Q: What does r2SCANh give for Cu9Al27BiAs17Se18 (space group Pmm2)?
A: The cell volume is 1611 Å³ and the number of atoms in the cell is 72.

Q: What does SevenNet-0 (machine-learned potential) give for LaYO<sub>3</sub> (space group #12)?
A: The unit cell volume (Z = 4) is 306.6 Å³.